{"formula": "beta-Ga2O3", "case": "aluminum on the gallium site complexed with nitrogen on the oxygen site (Al(Ga)–N(O))", "xc": "DFT (r2SCAN)", "remark": "Al_Ga–N_O(+5) may not be converged; Al_Ga–N_O(+4) has rearranged away from the named sites; the host may rearrange around Al_Ga–N_O(+4); the host may rearrange around Al_Ga–N_O(+5)", "ε(4+/5+) − Ev [eV]": -0.36}
{"formula": "GaSb (110)/InGaAs2 (112) [zincblende (110)] heterointerface, fit 2", "xc": "r2SCAN+rVV10 with HSE06 band edges", "remark": "not checked against measurements", "valence band discontinuity ΔEv (positive if higher in the film) [eV]": 0.54, "conduction band discontinuity ΔEc (positive if higher in the film) [eV]": 0.60}
{"formula": "Ir3Mg2Ge2", "sg": "R-3m", "xc": "DFT (r2SCAN)", "density of electronic states at εF [per eV per atom]": 0.44}
{"formula": "crystalline WZrC2/a-Al2O3 gate stack, with 4.5 interfacial O atoms per nm²", "xc": "r2SCAN with HSE06 band edges", "remark": "a learned potential made the glass; doubtful", "φBp [eV]": 4.058}
{"formula": "Cu4TiLi", "sg": "F-43m", "xc": "DFT (r2SCAN)", "frequency of the lowest Γ-point optical mode (negative values denote imaginary frequencies) [cm-1]": 91.63}
{"formula": "Ta2ZrHfGe2", "sg": "I4mm", "xc": "DFT (r2SCAN)", "frequency of the lowest Γ-point optical mode (negative values denote imaginary frequencies) [cm-1]": 101.0}
{"formula": "MnCu2Na2Te4", "sg": "C2/m", "xc": "DFT (r2SCAN)", "absolute value of eQV_zz/h at the copper nucleus [MHz]": 9.74, "frequency of the uppermost Cu NQR line [MHz]": 5.38, "EFG Vzz (Mn) [×10²¹ V/m²]": 1.86, "asymmetry parameter of the electric field gradient at Mn": 0.11, "absolute value of eQV_zz/h at the manganese nucleus [MHz]": 14.9, "frequency of the uppermost Mn NQR line [MHz]": 4.45}
{"formula": "Tl3NbO4", "sg": "Imm2", "xc": "hybrid DFT (HSE06)", "calculated VBM–CBM gap [eV]": 3.35}